First-principles data

* ruthenium nickel silicide RuNiSi4 (R-3m): SevenNet-l3i5 (machine-learned potential) unit cell volume (hexagonal axes, 18 atoms) 258.0 Å³